DFT results

DD-RSH-CAM predicts that an Ag vacancy in InAgSeS (#9) has a transition level above valence band (0/-1) of 0.05 eV and a transition level below conduction band (0/-1) of 1.58 eV.
r2SCAN with HSE06 band edges gives interstitial H in monoclinic AlNbO4 (C2/m) a transition level above valence band (+1/0) of 3.68 eV and a transition level below conduction band (+1/0) of 1.00 eV.
hybrid DFT (HSE06) predicts that Cu substituting for Ti in tetragonal barium titanate (#99) (remark: further charges may be stable; By its imaginary polar vibration the perfect crystal would distort at 0 K, and these numbers are for the undistorted form) has a transition level above valence band (-1/-2) of 0.52 eV, a transition level below conduction band (-1/-2) of 2.83 eV, a transition level above valence band (-2/-3) of 2.75 eV and a transition level below conduction band (-2/-3) of 0.60 eV.
hybrid DFT (HSE06) predicts that Se substituting for As in nowackiite (Zn<sub>3</sub>Cu<sub>6</sub>As<sub>4</sub>S<sub>12</sub>) (site 9b at 0.16 0.12 1.0) has a transition level above valence band (+1/0) of 0.28 eV, a transition level below conduction band (+1/0) of 1.36 eV, a transition level above valence band (0/-1) of 0.64 eV, a transition level below conduction band (0/-1) of 0.99 eV, a transition level above valence band (-1/-3) of 1.47 eV and a transition level below conduction band (-1/-3) of 0.17 eV.
r2SCAN+rVV10 with HSE06 band edges predicts that Li at an interstitial site in chromium trioxide (CrO<sub>3</sub>) (#40) (remark: further charges may be stable) has a transition level above valence band (+1/0) of 2.36 eV and a transition level below conduction band (+1/0) of 1.05 eV.
r2SCAN with HSE06 band edges predicts that Se substituting for P in Cu<sub>2</sub>P<sub>7</sub> (#12) (site 8j at 0.12 0.34 0.17) has a transition level above valence band (+1/0) of 0.47 eV, a transition level below conduction band (+1/0) of 0.81 eV, a transition level above valence band (0/-1) of 0.98 eV and a transition level below conduction band (0/-1) of 0.31 eV.
r2SCAN+rVV10 with HSE06 band edges predicts that Se vacancy in TeSe (P1) (site 1a at 0.5 0.23 0.68) (remark: further charges may be stable) has a transition level above valence band (+2/0) of 0.31 eV, a transition level below conduction band (+2/0) of 0.70 eV, a transition level above valence band (0/-1) of 0.39 eV, a transition level below conduction band (0/-1) of 0.62 eV, a transition level above valence band (-1/-2) of 0.59 eV and a transition level below conduction band (-1/-2) of 0.42 eV.
hybrid DFT (HSE06) gives Pb vacancy in rock-salt PbSe (Fm-3m) a transition level above valence band (0/-1) of 0.00 eV, a transition level below conduction band (0/-1) of 0.72 eV, a transition level above valence band (-1/-2) of 0.00 eV and a transition level below conduction band (-1/-2) of 0.72 eV.
hybrid DFT (HSE06) gives H at an interstitial site in AuRbSe (#63) (remark: further charges may be stable) a transition level above valence band (+1/-1) of 1.27 eV and a transition level below conduction band (+1/-1) of 1.38 eV.
DD-RSH-CAM gives In on Cd's site in HgCdO2 (C2/m) (remark: The perfect crystal gains by a distortion that a defect or a carrier set off in another calculation, so it is probably unstable at 0 K, and these numbers are for the undistorted form) a transition level above valence band (+1/0) of 2.80 eV and a transition level below conduction band (+1/0) of 0.07 eV.
PBE0 gives Al on Zr's site next to Ti on Hf's site in HfZrO4 (Pc) (an ordered alloy) (remark: the host may rearrange around Al_Zr–Ti_Hf(+1)) a transition level above valence band (+1/0) of 0.96 eV.
hybrid DFT (HSE06) gives interstitial H in Y3AlO6 (Cmc21) a transition level above valence band (+1/-1) of 3.56 eV and a transition level below conduction band (+1/-1) of 2.52 eV.
hybrid DFT (HSE06) gives interstitial Cu in příbramite (copper antimony diselenide) (remark: further charges may be stable) a transition level above valence band (+1/-1) of 1.15 eV and a transition level below conduction band (+1/-1) of 0.06 eV.
DFT (r2SCAN) gives Nb substituting for Ti paired with a Ti vacancy in tetragonal strontium titanate (#140) (remark: sensitive to the host's soft mode; the perfect host can distort, which the reference lacks; the host may rearrange around Nb_Ti–v_Ti(+1); Nb_Ti–v_Ti can rearrange into a lower defect) a transition level above valence band (+1/-3) of 0.47 eV.
hybrid DFT (HSE06) predicts that S on Cd's site in Hg3CdS4 (I-42m) (remark: further charges may be stable) has a transition level above valence band (+1/0) of 0.67 eV and a transition level below conduction band (+1/0) of 0.15 eV.
DD-RSH-CAM predicts that interstitial Y in Y<sub>2</sub>BaTe<sub>4</sub> (#62) has a transition level above valence band (+3/+2) of 1.03 eV, a transition level below conduction band (+3/+2) of 0.56 eV, a transition level above valence band (+2/+1) of 1.38 eV and a transition level below conduction band (+2/+1) of 0.21 eV.